Calculations on GaBP2 (P3m1) (+1.6% biaxial strain in the (10-10) plane) with HSE06 yield a calculated VBM–CBM gap of 0.86 eV.
Calculations on InAl2P3 (Imm2) (biaxially strained by -1.2% in the (001) plane) with PBEsol+D3 yield a calculated VBM–CBM gap of 1.35 eV.
Calculations on SrLaTcN4 (P21/m) with HSE06 yield a calculated VBM–CBM gap of 2.85 eV.
Calculations on VRh3 (Pm-3m) with OFR2 yield a calculated VBM–CBM gap of 0.00 eV.
With HSE06, we obtain for Rb3LiCe2O6 (C2/m) a calculated VBM–CBM gap of 4.26 eV.
Calculations on Sr2ZnPoO6 (C2/m) with HSE06 yield a calculated VBM–CBM gap of 1.62 eV.
With HSEsol, we obtain for In3GaP2Sb2 (Cm) (at 1 GPa) a calculated VBM–CBM gap of 0.32 eV.
With r2SCAN, we obtain for Y2RuPdAl4 (Amm2) a calculated VBM–CBM gap of 0.00 eV.
With PBEsol, we obtain for ZnHf4InC2 (P-6m2) (with the lattice vectors of MgHf4InC2) a calculated VBM–CBM gap of 0.00 eV.
Calculations on Ba2CoO4 (Pnma) with r²SCAN+U yield a calculated VBM–CBM gap of 1.88 eV.
Calculations on Cd2SnSe3S (Cm) (Cm order with 50% unlike pairs) with PBEsol (remark: doubtful: the gap is so narrow that the bands may be crossed or inverted) yield a calculated VBM–CBM gap of 0.07 eV.
Calculations on Ga5Al2As3Sb4 (R3m) with LAK (remark: doubtful: so small a gap may close between the k-points) yield a calculated VBM–CBM gap of 0.06 eV.
With G0W0 with spin-orbit coupling, we obtain for BiAuO2 (P21/m) a calculated VBM–CBM gap of 1.77 eV.
With HSEsol, we obtain for BaSO4 (I41/amd) a calculated VBM–CBM gap of 7.23 eV.
Calculations on Sc4Ga3N7 (R3m) with HSE06 yield a calculated VBM–CBM gap of 1.70 eV.
With HSE06, we obtain for Ba8AuBi5 (I-4) a calculated VBM–CBM gap of 1.02 eV.